Calculated properties

rev-vdW-DF2 gives PdSCl (C2/m, monoclinic) a volume of 21.3 Å³ per atom.

r²SCAN predicts that the (210) surface of AuO2 (P42/mnm, tetragonal) has a surface energy of 0.97 J/m².

GGA-PBEsol predicts that rock-salt TaC (Fm-3m, cubic) (+1.2% uniaxial strain along [001]) has a computed band gap of 0.00 eV.

r2SCAN+U predicts that K2Mn3F12 (C222) has a volume of 14.7 Å³ per atom.